Simulation summary

At the r2SCANh level, ordered GaTe0.5Se0.5 [P3m1] (P3m1 order with 33% unlike pairs) (remark: doubtful: it includes the strain energy of another functional's geometry) shows an energy relative to the P-6m2 order with 33% unlike pairs of 0.397 meV/atom.